compound; symmetry; case; functional; remark; result
Ag2MgSiSe3S; Cm; Al_Si; r²SCAN with HSE06 band edges; -; "acceptor ionization energy (-/0) 0.16 eV; (-/0) level's depth below the conduction band minimum 1.74 eV"
Ag2MgSiTe4; I-42m; Vac_Te; r²SCAN+rVV10 with HSE06 band edges; further charges may be stable; "(+/2+) level relative to the valence band maximum 0.18 eV; (+/2+) level's depth below the conduction band minimum 1.25 eV; (0/+) level relative to the valence band maximum 0.43 eV; donor ionization energy (0/+) 1.00 eV"
calcium tin oxide (Ca2SnO4); Pbam; La_Ca; r²SCAN with HSE06 band edges; -; "(0/+) level relative to the valence band maximum 4.46 eV; donor ionization energy (0/+) 0.04 eV"
scheelite-type BaMoO4; -; O_i; DFT-HSE06; further charges may be stable; "(2+/3+) level relative to the valence band maximum 0.70 eV; (2+/3+) level's depth below the conduction band minimum 4.88 eV; (0/2+) level relative to the valence band maximum 0.98 eV; (0/2+) level's depth below the conduction band minimum 4.60 eV; (2-/0) level relative to the valence band maximum 3.49 eV; (2-/0) level's depth below the conduction band minimum 2.09 eV"
BaMo4O8(PO4)2; I-42m; Ta_Mo; DFT-HSE06; -; "(0/+) level relative to the valence band maximum 0.72 eV; donor ionization energy (0/+) 2.49 eV; acceptor ionization energy (-/0) 2.63 eV; (-/0) level's depth below the conduction band minimum 0.58 eV"
magnesium zinc phosphide (Mg2ZnP2); P3m1; Vac_P, at (0, 0, 0.61), Wyckoff 1a; DFT-HSE06; further charges may be stable; "acceptor ionization energy (-/0) 1.30 eV; (-/0) level's depth below the conduction band minimum 0.35 eV"
rock-salt MgSe; Fm-3m; Vac_Se; DD-RSH-CAM; further charges may be stable; "(+/2+) level relative to the valence band maximum 2.21 eV; (+/2+) level's depth below the conduction band minimum 0.88 eV; (0/+) level relative to the valence band maximum 2.48 eV; donor ionization energy (0/+) 0.61 eV"
Cu2CdSiTeSe3; Cm; H_i; r²SCAN with HSE06 band edges; -; "(-/+) level relative to the valence band maximum 0.66 eV; (-/+) level's depth below the conduction band minimum 0.71 eV"
HfZrO4; P-1; Co on Hf's site; DFT-HSE06; further charges may be stable; "(2-/-) level relative to the valence band maximum 1.94 eV; (2-/-) level's depth below the conduction band minimum 3.48 eV"
trirutile-type Li2GeF6; -; Ge_Li; r²SCAN with HSE06 band edges; further charges may be stable; "(+/3+) level relative to the valence band maximum 3.44 eV; (+/3+) level's depth below the conduction band minimum 5.37 eV"
Zn2SeS; R3m; N on Se's site; DFT-HSE06; -; "acceptor ionization energy (-/0) 0.10 eV; (-/0) level's depth below the conduction band minimum 2.51 eV"
CuAlP2Se6; R3; H_i; DFT-HSE06; -; "(-/+) level relative to the valence band maximum 1.26 eV; (-/+) level's depth below the conduction band minimum 1.01 eV"
enstatite (MgSiO3); -; H_i; DFT-HSE06; -; "(-/+) level relative to the valence band maximum 4.57 eV; (-/+) level's depth below the conduction band minimum 2.20 eV"
cadmium zinc selenide (CdZn4Se5); R3m; Cr_Zn, at (0, 0, 0.8), Wyckoff 3a; DFT-HSE06; -; "(0/+) level relative to the valence band maximum 0.22 eV; donor ionization energy (0/+) 1.68 eV; acceptor ionization energy (-/0) 1.88 eV; (-/0) level's depth below the conduction band minimum 0.02 eV"
Zn2OS; I-42d; O_i; r²SCAN with HSE06 band edges; -; "(0/+) level relative to the valence band maximum 0.65 eV; donor ionization energy (0/+) 1.91 eV"
SiP2O7; P63/m; Cl_O, on the 12i (0.06, 0.33, 0.09) site; DFT-HSE06; -; "(-/+) level relative to the valence band maximum 4.82 eV; (-/+) level's depth below the conduction band minimum 3.37 eV"
high-temperature GeS2; -; S_i; r²SCAN+rVV10 with HSE06 band edges; -; "(+/2+) level relative to the valence band maximum 0.45 eV; (+/2+) level's depth below the conduction band minimum 3.02 eV; (0/+) level relative to the valence band maximum 0.57 eV; donor ionization energy (0/+) 2.90 eV; (2-/0) level relative to the valence band maximum 3.29 eV; (2-/0) level's depth below the conduction band minimum 0.17 eV"
AgCuGa2Se4; I-4; N on Se's site; DD-RSH-CAM; -; "acceptor ionization energy (-/0) 0.99 eV; (-/0) level's depth below the conduction band minimum 0.83 eV"
clinopyroxene MgGeO3; C2/c; Mg on Ge's site; r²SCAN with HSE06 band edges; -; "(+/2+) level relative to the valence band maximum 0.11 eV; (+/2+) level's depth below the conduction band minimum 4.48 eV; (2-/-) level relative to the valence band maximum 2.67 eV; (2-/-) level's depth below the conduction band minimum 1.93 eV"
anatase TiO2; -; Nb_Ti-Y_Ti complex; DFT-r2SCAN; the host may rearrange around Nb_Ti–Y_Ti(+2); (+/2+) level relative to the valence band maximum 0.09 eV
CsBF4; Pnma; F_i; DD-RSH-CAM; -; "(0/+) level relative to the valence band maximum 2.24 eV; donor ionization energy (0/+) 12.69 eV; acceptor ionization energy (-/0) 7.52 eV; (-/0) level's depth below the conduction band minimum 7.41 eV"
strontium zinc sulfide (Sr2ZnS3); Pnma; H_i; r²SCAN with HSE06 band edges; -; "(-/+) level relative to the valence band maximum 1.88 eV; (-/+) level's depth below the conduction band minimum 1.49 eV"
monoclinic HfO2; P21/c; N_O-Sn_Hf complex; PBE0; some electrons of N_O–Sn_Hf(-3) may be the host's own; (3-/-) level relative to the valence band maximum 5.44 eV
kiddcreekite (Cu6SnWS8); -; N_S, 16e (0.88, 0.88, 0.88); DD-RSH-CAM; -; "acceptor ionization energy (-/0) 1.12 eV; (-/0) level's depth below the conduction band minimum 1.05 eV"
gallium aluminum nitride (GaAl3N4); Pmn21; Mg_Ga; DD-RSH-CAM; further charges may be stable; "acceptor ionization energy (-/0) 1.18 eV; (-/0) level's depth below the conduction band minimum 4.56 eV"
wurtzite GaN; -; B_Ga-N_i complex; DFT-HSE06; -; "(2+/3+) level relative to the valence band maximum 0.25 eV; (2+/3+) level's depth below the conduction band minimum 2.95 eV; (+/2+) level relative to the valence band maximum 0.90 eV; (+/2+) level's depth below the conduction band minimum 2.30 eV; (0/+) level relative to the valence band maximum 1.48 eV; donor ionization energy (0/+) 1.72 eV"
Si40N40O20 glass; -; Re_Si, arithmetic mean over sites; DFT-HSE06; "this method failed its lab check in oxides; a learned potential made the glass"; "(+/2+) level relative to the valence band maximum 0.27 eV; (+/2+) level's depth below the conduction band minimum 4.41 eV; (0/+) level relative to the valence band maximum 1.36 eV; donor ionization energy (0/+) 3.33 eV; acceptor ionization energy (-/0) 2.66 eV; (-/0) level's depth below the conduction band minimum 2.02 eV"
InSb2S4Cl; C2/m; Vac_S, on the 4i (0.04, 0, 0.22) site; DD-RSH-CAM; further charges may be stable; "(2-/2+) level relative to the valence band maximum 1.56 eV; (2-/2+) level's depth below the conduction band minimum 0.76 eV"
RuPS; P21/c; Vac_S; DFT-HSE06; -; "(2-/-) level relative to the valence band maximum 0.90 eV; (2-/-) level's depth below the conduction band minimum 0.34 eV"
ZnGaAsS; R3m; Ga vacancy; DFT-HSE06; further charges may be stable; "(-/+) level relative to the valence band maximum 0.76 eV; (-/+) level's depth below the conduction band minimum 1.16 eV; (2-/-) level relative to the valence band maximum 0.82 eV; (2-/-) level's depth below the conduction band minimum 1.10 eV; (3-/2-) level relative to the valence band maximum 1.43 eV; (3-/2-) level's depth below the conduction band minimum 0.49 eV"
PtS; P42/m; interstitial Cu; DFT-HSE06; -; "(0/+) level relative to the valence band maximum 1.21 eV; donor ionization energy (0/+) 0.04 eV"
1T-HfS2; P-3m1; N_S; r²SCAN+rVV10 with HSE06 band edges; -; "acceptor ionization energy (-/0) 0.03 eV; (-/0) level's depth below the conduction band minimum 1.83 eV"